Computed values

formula & space group & system & method & remark & result \\
\hline
BAl$_3$P$_3$As & Pmm2 & - & PBEsol & - & lowest q = 0 optical phonon frequency ν$_{opt}$ (minus sign if imaginary) 79.21 cm⁻¹ \\
NiAlW$_2$O$_8$ & P1 & - & r2SCAN+U & - & net spin moment 0.00 μB/atom \\
CdGaSbS & Pmn21 & temperature: 300 & derived from AMSET without the carriers' screening of phonons (r2SCAN's bands fitted to HSE06's, with spin-orbit coupling), and from the phonons' Boltzmann equation (r2SCAN) & - & dimensionless figure of merit at 900 K, optimised over electron concentration, with the phonon thermal conductivity scaled from 300 K 0.23 \\
amorphous La61Al39 oxide & - & - & r2SCAN+rVV10 & a learned potential made the glass & mass per unit volume 5.30 g/cm^3 \\